Simulation summary

| Crystal | Space group | System | Method | Remark | Result |
|---|---|---|---|---|---|
| rhombohedral cesium thallium actinium chloride CsTl2AcCl6 | R3 | - | r²SCAN+rVV10 | - | energy above hull (E_hull) 94 meV atom⁻¹; cohesive energy 3.78 eV atom⁻¹; crystallographic density Dx 4.46 g/cc; formation energy E_f calculated with spin–orbit coupling (SOC) -2.018 eV atom⁻¹ |
| hexagonal ScPdAl intermetallic | P-62m | - | DFT-r2SCAN | - | Re(ε) at 633 nm -2.0; dielectric loss factor ε″ at 633 nm wavelength 26 |
| TaPd3 | Pmmn | on the lattice of TaNi3 | DFT-PBEsol | - | Debye temperature from elastic constants 488.8 K |
| orthorhombic Rb3Au7 intermetallic | Cmmm | (010) surface plane, outermost layer Rb, subsurface 2 Au | DFT-r2SCAN | - | work function φ 2.8 eV |
| triclinic C20H17N3O3 | P1 | P = 1 GPa | CAM-B3LYP | - | calculated band gap Eg 6.9 eV |
| MgMoRh6 | P4/mmm | - | DFT-r2SCAN | - | Mo 4d partial density of states at the Fermi level per eV per Mo atom 0.77; Rh 4d partial density of states at the Fermi level per eV per Rh atom 0.79 |
| monoclinic Ba2ZnSbAs | P21/m | - | r²SCAN+rVV10 | - | stiffness matrix element C46 -2.9 GPa |
| amorphous In54Ga19Al14Sn13 oxide | - | - | r²SCAN+rVV10 | a learned potential made the glass | dens. 6.142 g/cc; Young's modulus of elasticity 118.463 GPa; average coordination number of the cations 5.333; mean bond length 2.060 Å; ΔEf -2.014 eV atom⁻¹ |